Computed values

Formula & System & Theory & Remark & Result \\
\hline
non-crystalline Si$_{33.33}$O$_{66.67}$ & substitutional lanthanum impurity at the silicon site (La$_\text{Si}$) & HSE & this method failed its lab check; a learned potential made the glass; HSE06 spreads holes too much in silica & CTL standard deviation across sites, (0/-1), relative to E$_{VBM}$ 0.33 eV \\
non-crystalline Zn$_{20}$Sn$_{20}$O$_{60}$ & substitutional carbon impurity at the oxygen site (C$_\text{O}$) & HSE & this method failed its lab check; a learned potential made the glass; only 3 of 6 sites gave a value; often metastable & CTL standard deviation across sites, (+2/+1), relative to E$_{VBM}$ 0.22 eV \\
non-crystalline Al$_{25}$Hf$_{12.5}$O$_{62.5}$ & substitutional carbon impurity at the oxygen site (C$_\text{O}$) & HSE & this method failed its lab check; a learned potential made the glass & CTL standard deviation across sites, (+2/+1), relative to E$_{VBM}$ 0.34 eV; CTL standard deviation across sites, (+1/0), relative to E$_{VBM}$ 0.23 eV; CTL standard deviation across sites, (0/-1), relative to E$_{VBM}$ 0.44 eV; CTL standard deviation across sites, (-1/-2), relative to E$_{VBM}$ 0.77 eV; CTL standard deviation across sites, (+2/0), relative to E$_{VBM}$ 0.25 eV; CTL standard deviation across sites, (0/-2), relative to E$_{VBM}$ 0.44 eV \\
non-crystalline Al$_{40}$O$_{60}$ & substitutional yttrium impurity at the aluminum site (Y$_\text{Al}$) & HSE & this method failed its lab check; a learned potential made the glass & CTL standard deviation across sites, (+1/0), relative to E$_{VBM}$ 0.37 eV \\
non-crystalline Hf$_{33.33}$O$_{66.67}$ & substitutional barium impurity at the hafnium site (Ba$_\text{Hf}$) & HSE & this method failed its lab check; a learned potential made the glass & CTL standard deviation across sites, (0/-1), relative to E$_{VBM}$ 0.43 eV; CTL standard deviation across sites, (-1/-2), relative to E$_{VBM}$ 0.33 eV; CTL standard deviation across sites, (0/-2), relative to E$_{VBM}$ 0.20 eV \\
non-crystalline Ta$_{28.57}$O$_{71.43}$ & substitutional fluorine impurity at the oxygen site (F$_\text{O}$) & HSE & this method failed its lab check; a learned potential made the glass & CTL standard deviation across sites, (+1/0), relative to E$_{VBM}$ 0.13 eV \\
non-crystalline Si$_{40}$N$_{40}$O$_{20}$ & substitutional selenium impurity at the nitrogen site (Se$_\text{N}$) & HSE & this method failed its lab check in oxides; a learned potential made the glass & CTL standard deviation across sites, (+1/0), relative to E$_{VBM}$ 0.63 eV; CTL standard deviation across sites, (0/-1), relative to E$_{VBM}$ 1.19 eV; CTL standard deviation across sites, (+1/-1), relative to E$_{VBM}$ 0.87 eV \\